DFT (r2SCAN) run on orthorhombic Sr₂Si finished: bulk elastic modulus = 31 GPa
r2SCAN+U run on NiTe6O13 (space group R-3) finished: bulk elastic modulus = 50 GPa
DFT (r2SCAN) run on Ni3SiH (space group Pm-3m) finished: bulk elastic modulus = 229 GPa
DFT (r2SCAN) run on IrIn2Sn (space group Cmcm) finished: bulk elastic modulus = 101 GPa
DFT (r2SCAN) run on Ag1 Mg1 O8 S2 (space group P1̄) finished: bulk elastic modulus = 35 GPa
DFT (r2SCAN) run on Ga3 Mg2 Ru1 (space group P6₃/mmc) finished: bulk elastic modulus = 98 GPa
r2SCAN+rVV10 run on Sr1 Te4 Y2 (space group P2/m) finished: bulk elastic modulus = 35 GPa
PET-OMat-S (machine-learned potential) run on Cu1 H6 Sr1 Ti1 (space group F4̄3m) finished: bulk elastic modulus = 55 GPa
DFT (r2SCAN) run on Al1 Gd3 O1 (space group Pm3̄m) finished: bulk elastic modulus = 85 GPa
DFT (PBEsol) run on Ag1 Au2 Sn2 (space group P3̄m1) finished: bulk elastic modulus = 84 GPa
DFT (r2SCAN) run on enargite-type Cu₃PS₄ finished: bulk elastic modulus = 88 GPa
DFT (r2SCAN) run on Cs1 F5 K2 Pd1 (space group P4/mbm) finished: bulk elastic modulus = 32 GPa
PET-MAD-S 1.6 (machine-learned potential) run on Ag1 In1 Te3 Zr1 (space group P2₁/m) finished: bulk elastic modulus = 27 GPa
DFT (r2SCAN) run on Fe1 Ge2 Ru1 Y1 (space group I4̄m2) finished: bulk elastic modulus = 134 GPa
PET-MAD-S 1.6 (machine-learned potential) run on LiLuTe2 (space group P-3m1) finished: bulk elastic modulus = 35 GPa
PET-MAD-S 1.6 (machine-learned potential) run on Mg2 N1 Sc6 (space group Fm3̄m) finished: bulk elastic modulus = 67 GPa
r2SCAN+U run on Li2 Mn1 O8 S2 (space group P2₁/c) finished: bulk elastic modulus = 48 GPa
DFT (r2SCAN) run on Cr1 Pd8 (space group I4/mmm) finished: bulk elastic modulus = 178 GPa
DFT (r2SCAN) run on Co1 Lu2 Ru3 (space group R3̄m) finished: bulk elastic modulus = 170 GPa
DFT (r2SCAN) run on Ga2 Li2 Se1 Te3 (space group C2) finished: bulk elastic modulus = 32 GPa
DFT (PBEsol) run on CdZn5S4Te2 (space group P3m1) finished: bulk elastic modulus = 62 GPa
r2SCAN+U+rVV10 run on C₁₄H₂₆Mo₂N₃NaO₁₇ (space group P1) finished: bulk elastic modulus = 20 GPa
DFT (PBEsol) run on LaAu4 (space group I4/mmm) finished: bulk elastic modulus = 115 GPa
SevenNet-l3i5 (machine-learned potential) run on Ca1 Cs2 O4 Sn1 (space group P1) finished: bulk elastic modulus = 65 GPa
DFT (r2SCAN) run on DyCo3Si2 (space group P6/mmm) finished: bulk elastic modulus = 185 GPa
DFT (PBEsol) run on Ag4 Al1 In1 Sc6 (space group I4/mmm) finished: bulk elastic modulus = 87 GPa
DFT (r2SCAN) run on Sr2Ag3ZnGa4 (space group P-4m2) finished: bulk elastic modulus = 62 GPa
DFT (r2SCAN) run on YCu2GaSi (space group I4mm) finished: bulk elastic modulus = 114 GPa
DFT (r2SCAN) run on Cu2 Mg1 Se4 Sn1 (space group P4̄2m) finished: bulk elastic modulus = 59 GPa
r2SCAN+rVV10 run on Hf1 O5 Sr3 (space group P4/mbm) finished: bulk elastic modulus = 115 GPa
DFT (r2SCAN) run on Bi2 Li1 Pd2 (space group Immm) finished: bulk elastic modulus = 85 GPa
r2SCAN+rVV10 run on Cd2 Mg2 Se3 Te1 (space group C2) finished: bulk elastic modulus = 49 GPa